compound	space group	method	result
ordered Mg0.4Hg0.2Zn0.4Se	I-4m2	r2SCAN+rVV10	mean Mg on-site force constant 103 N/m; mean Hg on-site force constant 75 N/m; mean Zn on-site force constant 92 N/m; mean Se on-site force constant 124 N/m
BaMn(SO4)2	R-3	r2SCAN+U	mean Ba on-site force constant 78 N/m; mean Mn on-site force constant 126 N/m; mean S on-site force constant 1236 N/m; mean O on-site force constant 356 N/m
Ga2V2O7 (gallium vanadium oxide)	C2/c	r2SCAN+U	mean Ga on-site force constant 296 N/m; mean V on-site force constant 485 N/m; mean O on-site force constant 234 N/m
BaZrN2 (barium zirconium nitride)	P4/nmm	r²SCAN	mean Ba on-site force constant 76 N/m; mean Zr on-site force constant 378 N/m; mean N on-site force constant 171 N/m
MgHgTe2	R3m	r2SCAN+rVV10	mean Mg on-site force constant 79 N/m; mean Hg on-site force constant 63 N/m; mean Te on-site force constant 98 N/m
alpha-molybdenum digermanide	-	r²SCAN	mean Mo on-site force constant 287 N/m; mean Ge on-site force constant 175 N/m
olivine MgCoSiO4	-	r2SCAN+U	mean Mg on-site force constant 153 N/m; mean Co on-site force constant 190 N/m; mean Si on-site force constant 729 N/m; mean O on-site force constant 289 N/m
InAl2N3	Cmc21	r²SCAN	mean In on-site force constant 249 N/m; mean Al on-site force constant 340 N/m; mean N on-site force constant 303 N/m
copper germanate	R-3	r²SCAN	mean Cu on-site force constant 247 N/m; mean Ge on-site force constant 578 N/m; mean O on-site force constant 281 N/m
BaFe2O4	Cmc21	r2SCAN+U	mean Ba on-site force constant 86 N/m; mean Fe on-site force constant 351 N/m; mean O on-site force constant 194 N/m
KPrPdO3 (potassium praseodymium palladium oxide)	C2/m	r²SCAN	mean K on-site force constant 45 N/m; mean Pr on-site force constant 200 N/m; mean Pd on-site force constant 322 N/m; mean O on-site force constant 155 N/m
intermetallic Rb4HgBi2	R-3m	r2SCAN+rVV10	mean Rb on-site force constant 19 N/m; mean Hg on-site force constant 80 N/m; mean Bi on-site force constant 61 N/m
magnesium bromide	P-3m1	r2SCAN+rVV10	mean Mg on-site force constant 78 N/m; mean Br on-site force constant 69 N/m
BaCrF5 (barium chromium fluoride)	P212121	r2SCAN+U	mean Ba on-site force constant 89 N/m; mean Cr on-site force constant 474 N/m; mean F on-site force constant 125 N/m
CaV2(PO4)3	C2	r2SCAN+U	mean Ca on-site force constant 110 N/m; mean V on-site force constant 372 N/m; mean P on-site force constant 960 N/m; mean O on-site force constant 340 N/m
Cu2MnSiS4	I-42m	r²SCAN	mean Cu on-site force constant 66 N/m; mean Mn on-site force constant 102 N/m; mean Si on-site force constant 278 N/m; mean S on-site force constant 171 N/m